Simulation summary

With OFR2, we obtain for PdAu$_{3}$ (space group I4/mmm, No. 139) a cell volume of 131.8 Å³ and a number of formula units Z of 2. Calculations on TaPdGe (space group P-62m) with DFT (PBEsol) yield a cell volume of 139.6 Å³ and a number of atoms in the cell of 9.